{"compound": "CaCoIn6", "space_group": "P4/mmm, tetragonal", "method": "r2SCAN", "modulus of rigidity [GPa]": 22.9, "Young's modulus E [GPa]": 60.0, "Poisson ratio": 0.31, "D_calc [g/cm3]": 6.74, "bulk modulus [GPa]": 53.0, "universal anisotropy index A^U": 0.35}